Calculated properties

DFT-HSE06 predicts that CHf2Mg (R3m, no. 160) has a calculated energy band gap of 0.00 eV.